At the r2SCAN level, monoclinic Al2GaMg6 (space group C2/c) shows an average volume per atom of 21 Å3/atom.

According to r2SCAN, orthorhombic Zn4Pd3Rh (space group Pmmm) has an imaginary dielectric function ε_2 (interband only) at 3 eV of 11 and an imaginary dielectric function ε_2 (interband only) at 5 eV of 7.0.

At the r²SCAN+U and HSE06 level, hexagonal potassium nickel trichloride (space group P63cm) shows a static ε_r of 9.

According to r2SCAN, ZrRuC (space group P-62m) has an elastic constant C11 of 431 GPa, an elastic constant C12 of 166 GPa, an elastic constant C13 of 184 GPa, an elastic constant C33 of 410 GPa and an elastic constant C44 of 141 GPa.